DFT results

DFT (r2SCAN) gives Ca2 Fr1 O10 Ta3 [P4/mmm, no. 123] a volume of 14.8 Å³/atom. MACE-MPA-0 (machine-learned potential) predicts that Os1 Ta5 [P4/mmm, no. 123] has a bulk modulus of 263 GPa. r²SCAN+U gives CrNbO4 [Pbcn] a mean Bader basin volume (Cr) of 7.8 Å³, a mean Bader basin volume (Nb) of 9.0 Å³ and a mean Bader basin volume (O) of 11.9 Å³. RPBE gives La2 Rh3 Si5 [Ibam, no. 72] (remark: −1.25 eV on another face) an adsorption energy of CO by RPBE of -0.842 eV. DFT-PBEsol gives Ir1 Ni4 [Immm, no. 71] a lattice constant a of 2.557 Å, a lattice constant b of 3.510 Å, a lattice constant c of 12.51 Å, a density of 12.64 g/cm³ and a mean distance to the nearest neighbour of 2.452 Å. r²SCAN+rVV10 gives BL In2S5 a normal stiffness of 83.4 GPa/nm, a shear stiffness of 35.8 GPa/nm and a gap between the layers' outermost nuclei of 2.55 Å. r²SCAN+rVV10 gives PoO(OH)2 [P212121] a field gradient Vzz (Po) of -53.1 ×10²¹ V/m² and a field gradient's asymmetry (Po) of 0.21. r²SCAN + SOC predicts that Ge1 Rb2 Se3 [C2/m, no. 12] has a undoped conductivity over relaxation time (best conducting, 900 K) of 0.00016 ×10¹⁸ per Ω m s, a undoped conductivity over relaxation time (second, 900 K) of 7.6e-05 ×10¹⁸ per Ω m s and a undoped conductivity over relaxation time (third, 900 K) of 2.7e-05 ×10¹⁸ per Ω m s. HSEsol gives Hg2 S3 Zn1 [Cmc2_1, no. 36] a calculated least direct gap of 1.22 eV, a calculated band gap with spin-orbit coupling of 1.21 eV, a density of 6.80 g/cm³ and an energy above competing phases of 5 meV/atom. DFT (r2SCAN) gives Cr1 Nb5 [Cmmm, no. 65] a bulk modulus of 151 GPa. DFT (r2SCAN) predicts that KLiTcF6 [P-31c] has an energy above hull of 17 meV/atom, a cohesive energy of 4.39 eV/atom and a density of 3.10 g/cm³. hybrid DFT (HSE06) predicts that SrAg2Se2 [P-3m1] has a calculated least direct gap of 1.47 eV.